Computed values

Q: What does r²SCAN+rVV10 give for LuTe2 in P4/nmm?
A: The fraction of incident solar radiation absorbed by a flat surface is 52 %, the plasmonic quality factor −ε_1/ε_2 at 633 nm is 0.00, the spectral reflectance at 633 nm is 29 %, the visible light transmission (VLT) at 10 nm film thickness is 62 % and the variation of reflectance R with polarisation at 633 nm is 9 points.